First-principles data

Crystal, Space group, Theory, Result
InGaS3, No. 58, r2SCAN+rVV10, K_0 39 GPa
La2SeSCl2, No. 31, SevenNet-l3i5 (machine-learned potential), "VRH shear modulus G 21.78 GPa; E_VRH 58.01 GPa; highest zone-center phonon frequency of the computed cell 230.4 cm⁻¹; energy of mixing ΔE_mix (reference states: LaSeCl and LaSCl, both in space group Pnma) 4.993 meV/atom; isotropic Poisson ratio (VRH) 0.331; polycrystalline longitudinal elastic wave velocity v_l 4.107 km/s"